Calculated properties

HSEsol run on Sc6Sn2As in P-62m, no. 189 finished: calculated energy gap = 0.0 eV